DFT results

crystal  space group  system  method  remark  result  expt.
SrNi₄Zn₈  I4/mmm  -  r2SCAN  -  electron occupation of the 3d subshell per nickel atom 9.1; barycentre of the filled part of the Ni 3d band referenced to the Fermi energy -1.76 eV; electron occupation of the 3d subshell per zinc atom 10; barycentre of the filled part of the Zn 3d band referenced to the Fermi energy -7.53 eV  -
FePd6AlB  P4/n  -  r2SCAN  -  volume per atom 14.0 Å3/atom  -
zinc-blende boron nitride  -  C diffusing interstitially, q=+2  CCSD(T) embedded in RPA+  this method missed its lab check  migration energy Em for 3D transport 1.50 eV  -
TaS₂ (0001)/NbIr₃ (111)  -  -  r2SCAN+rVV10  -  work of interfacial separation 2.68 J m⁻²; minimum interfacial distance 2.37 angstrom; ΔΦ (film relative to the substrate) 0.657 eV  -
IrBi₂  Pnnm  -  r2SCAN+rVV10  -  shear elastic modulus 42 GPa; tensile modulus 110 GPa  -
NdTiTe₃  Pnma  -  r2SCAN+rVV10  4f moments left out  magnetic moment per atom 0.20 μ_B/atom  -
K₂LaBiS₄  P2/m  -  r2SCAN+rVV10  -  conduction-band effective mass along b 0.21 m_e; electron effective mass at 2° from the normal to the bc plane 0.82 m_e; effective mass mn* for electrons 2° away from the c axis 2.8 m_e  -
Zr₃PdCu₂  P4/mmm  -  r2SCAN  -  mean Bader effective charge QB of Zr 1.34 e; mean Bader effective charge QB of Pd -1.52 e; mean Bader effective charge QB of Cu -1.25 e  -
AuCu  R3̄m  -  r2SCAN  -  ρ_calc 14.57 g/cm³; mean nearest-neighbor separation 2.670 angstrom; length of lattice vector a 2.857 angstrom; mean Au-site bond distance (CN = 12) 2.764 angstrom  AuCu (tetra-auricupride, P4/mmm): density = 15.03 g/cm³
Ca3BN3  P4/mmm  S on N's site, site 1c at 0.5 0.5 0  r2SCAN with HSE06 band edges  -  E(0/1+) - E_VBM 1.30 eV; donor ionization energy (0/1+) 0.02 eV  -
AgGaTeS  Cc  Bi on Te's site  the study of a defect (r2SCAN+rVV10, along one configuration coordinate)  -  defect emission linewidth (FWHM) at T = 300 K 0.22 eV; HR factor of the defect 6.9  -
Ba₂CaPd₃Sb₄  P4̄m2  -  r2SCAN+rVV10  -  L* (CIELAB colour) 63; CIELAB a* 3; CIELAB b* -3; CIELAB chroma C* 4  -